Computed values

formula & space group & theory & result \\
\hline
BiTiNbO₆ & P1 & r2SCAN shifted to the HSE06 gap+SOC & 589 nm refractive index for polarization 49° off the c-axis 2.36; 589 nm refractive index for polarization 47° off the c-axis 2.38; index of refraction at 589 nm along a principal axis tilted 39° from a 2.45 \\
KCuBr2F & P21/m & r2SCAN+rVV10 shifted to the HSE06 gap & refractive index at 589 nm nearly normal to the bc plane 1.91; 589 nm refractive index for polarization 5° off the c-axis 2.10; refractive index nb at 589 nm 2.73 \\
AuAsP₂O₈ & C2/m & r2SCAN shifted to the HSE06 gap & index of refraction at 589 nm along a principal axis tilted 34° from a 1.73; refractive index nb at 589 nm 1.73; 589 nm refractive index for polarization 44° off the c-axis 1.83 \\
Rb₃YAc₂S₆ & C2/m & r2SCAN+rVV10 shifted to the HSE06 gap & refractive index at 589 nm normal to the ab plane 2.10; refractive index nb at 589 nm 2.20; a-axis refractive index at 589 nm 2.20 \\
LiAgAt2 & P3m1 & r2SCAN+rVV10 shifted to the HSE06 gap & index of refraction at 589 nm for light polarized perpendicular to the c-axis 2.30; nc(589 nm) 2.25 \\
KYb(BH₄)₄ & C2/c & r2SCAN shifted to the HSE06 gap & refractive index nb at 589 nm 1.48; index of refraction at 589 nm along a principal axis tilted 14° from a 1.48; 589 nm refractive index for polarization 14° off the c-axis 1.49 \\
C₆H₁₆Cl₄N₄Pt & P2₁/c & r2SCAN+rVV10 shifted to the HSE06 gap & 589 nm refractive index for polarization 46° off the c-axis 1.79; refractive index nb at 589 nm 1.84; index of refraction at 589 nm along a principal axis tilted 40° from a 1.86 \\
MnGe(BO3)2 & R-3 & r2SCAN+U shifted to the HSE06 gap & index of refraction at 589 nm for light polarized perpendicular to the c-axis 1.84; nc(589 nm) 1.76 \\
Ca₃OTe₂ & C2/c & r2SCAN+rVV10 shifted to the HSE06 gap & refractive index nb at 589 nm 2.39; index of refraction at 589 nm along a principal axis tilted 34° from a 2.43; 589 nm refractive index for polarization 38° off the c-axis 2.46 \\
Rb₂Zn₂O₃ & C2/m & r2SCAN shifted to the HSE06 gap & 589 nm index of refraction with vibration direction nearly normal to (001) 1.83; index of refraction at 589 nm along a principal axis tilted 5° from a 1.89; refractive index nb at 589 nm 1.90 \\
Ba₂SiAs₂ & P2₁/c & r2SCAN+rVV10 shifted to the HSE06 gap & refractive index at 589 nm nearly normal to the bc plane 2.67; refractive index nb at 589 nm 3.43; 589 nm refractive index for polarization 5° off the c-axis 4.20 \\
NiPS3 & C2/m & r2SCAN+rVV10 shifted to the HSE06 gap & refractive index at 589 nm normal to the ab plane 2.44; refractive index nb at 589 nm 3.04; a-axis refractive index at 589 nm 3.07 \\
Ba₂EuPuO₆ & P2₁/c & r2SCAN shifted to the HSE06 gap & refractive index at 589 nm normal to the ab plane 2.06; refractive index nb at 589 nm 2.12; a-axis refractive index at 589 nm 2.15 \\
C₁₄H₉BrOS & P2₁ & r2SCAN+rVV10 shifted to the HSE06 gap & refractive index nb at 589 nm 1.90; index of refraction at 589 nm along a principal axis tilted 42° from a 1.94; 589 nm refractive index for polarization 41° off the c-axis 1.99 \\
Sr₂CuPoO₆ & I4/m & r2SCAN shifted to the HSE06 gap & index of refraction at 589 nm for light polarized perpendicular to the c-axis 2.77; nc(589 nm) 1.20 \\
SrAu2Se2 & I41/amd & r2SCAN+rVV10 shifted to the HSE06 gap & index of refraction at 589 nm for light polarized perpendicular to the c-axis 2.81; nc(589 nm) 2.93 \\
Sn₂S₃ (tin sesquisulfide) & P2₁/m & r2SCAN+rVV10 shifted to the HSE06 gap & 589 nm refractive index for polarization 20° off the c-axis 3.28; index of refraction at 589 nm along a principal axis tilted 28° from a 3.65; refractive index nb at 589 nm 4.33 \\
Ca₂NiCoN₂ & Pmmm & r2SCAN shifted to the HSE06 gap & a-axis refractive index at 589 nm 3.99; refractive index nb at 589 nm 1.07; nc(589 nm) 2.64 \\
Hf₂ON₂ & P1 & r2SCAN shifted to the HSE06 gap & index of refraction at 589 nm along a principal axis tilted 52° from a 2.56; 589 nm refractive index for polarization 33° off the c-axis 2.57; refractive index at 589 nm in a direction 33° from the b axis 2.60 \\
Ce2YTiN5 & Cmc21 & r2SCAN shifted to the HSE06 gap & a-axis refractive index at 589 nm 3.45; refractive index nb at 589 nm 3.46; nc(589 nm) 3.33 \\
Cs₄As₃ & Cmcm & r2SCAN+rVV10 shifted to the HSE06 gap & a-axis refractive index at 589 nm 2.06; refractive index nb at 589 nm 2.64; nc(589 nm) 2.51 \\
Li₄Dy₃ScS₈ & R3̄m & r2SCAN shifted to the HSE06 gap & index of refraction at 589 nm for light polarized perpendicular to the c-axis 2.54; nc(589 nm) 2.40 \\
Fe₂P₂O₇ (ferrous pyrophosphate) & P1̄ & r2SCAN+U shifted to the HSE06 gap & index of refraction at 589 nm along a principal axis tilted 34° from a 1.73; 589 nm refractive index for polarization 38° off the c-axis 1.75; refractive index at 589 nm in a direction 25° from the b axis 1.76 \\
RbHoSe₂ & R3̄m & r2SCAN+rVV10 shifted to the HSE06 gap & index of refraction at 589 nm for light polarized perpendicular to the c-axis 2.43; nc(589 nm) 2.30 \\